1. LiFeHfTiO₆ [R3]: PBEsol+SOC largest local spin magnetic moment μ_spin 3.939 μB, largest absolute orbital contribution to an atom's magnetic moment 0.016 μB
2. Ca₂FeO₃ [Immm]: optB86b-vdW (remark: doubtful) largest local spin magnetic moment μ_spin 2.125 μB